Computed values

crystal & space group & case & method & VBM depth below vacuum [eV] \\
\hline
GaBa4SbO8(010) surface & Cmmm & - & r2SCAN & 3.3 \\
YRbCs2F6(210) surface & Fm-3m & F termination above 2 Cs, from the bulk band edges & HSE06 & 8.6 \\
In3BiS6(10-1) surface & P21/m & S termination above S and In, from the bulk band edges & r2SCAN+rVV10 & 6.8 \\
SrMgSbF & P4/nmm & (100) surface, ending in SrMgSbF over SrMgSbF, from the bulk band edges & HSE06 & 4.1 \\
BeCu2SiSe4(102) surface & I-42m & - & r2SCAN & 5.2 \\
Cu2MgSiSe4 & Pmn21 & (120) surface, ending in CuSe over MgSe and Se, from the bulk band edges & HSE06 & 5.6 \\
WNbO4(100) surface & P21 & - & r2SCAN & 4.2 \\
perovskite NiKF3(210) surface & Pm-3m & NiF2 termination above KF, from the bulk band edges & r2SCAN+U & 7.1 \\
WSTe & Imm2 & isolated sheet, 2-layer & HISS & 5.3 \\
Rh2SrO4(010) surface & Pmmn & half a layer of Sr termination above 2 O, from the bulk band edges & HSE06 & 2.4 \\
CuAgF3(001) surface & P21/c & - & r2SCAN+U+rVV10 & 7.1 \\
AlRhO3 & R3m & (11-20) surface & r2SCAN & 5.2 \\